Simulation summary

formula	symmetry	theory	remark	result
ordered W₀.₅Mo₀.₅Rh	P4/mmm	r2SCAN meta-GGA	-	cell volume V 58.53 Å³; number of atoms in the cell 4; volume per atom 14.63 Å³
MgHfZrZn	P4mm	r²SCAN+SOC	-	conventional cell volume 80.55 Å³; number of formula units Z 1
TiNbN₂	P4/mmm	rev-vdW-DF2	-	volume of the unit cell 41.09 Å³; number of formula units Z 1; volume per atom 10.27 Å³
Y6Cu6InGe2	C2/m	DFT (PBEsol)	-	unit cell volume (30 atoms) 586.2 Å³; volume per atom 19.54 Å³
Ti₂Nb₃Cu₅	P4/mmm	DFT (PBEsol)	-	conventional cell volume 141.8 Å³; number of formula units Z 1
TaXe₁₅N₁₆H₁₆O₄₈F₃₂	Cm	r²SCAN+D4	-	conventional cell volume (Z = 2) 3786 Å³
CsCrMo₂O₈	P3̄m1	PBE+U	-	unit-cell volume (12 atoms) 237.6 Å³
Ba₂ZrTiO₆	Fm3̄m	SCAN	-	unit cell volume 548.5 Å³; number of formula units Z 4
Si5C3	P-43m	revPBE	-	volume of the conventional unit cell 102.6 Å³; number of atoms in the cell 8
nickel(II) metaphosphate (NiP₂O₆)	C2/m	DFT (PBEsol)	doubtful	volume of the unit cell (Z = 2) 220.8 Å³; volume per atom 12.27 Å³
TaGe	F4̄3m	TPSS	-	unit cell volume (8 atoms) 198.2 Å³; volume per atom 24.78 Å³
Al₂S₂Se	Cc	HISS+SOC	-	unit cell volume (20 atoms) 462.5 Å³